Calculated properties

Within Boltzmann equation in r²SCAN+U, with Lu's mass set to 114.8, Lu2V2O7 [P-1] (temperature: 300, mass of: Lu, mass: 114.8) (remark: without scattering by spins) is found to have a b-axis κL at 300 K (r2SCAN+U, phonon BTE, one element's mass altered) of 6.47 W/mK and a κL along c at 300 K (r2SCAN+U BTE, modified mass for one element) of 6.46 W/mK.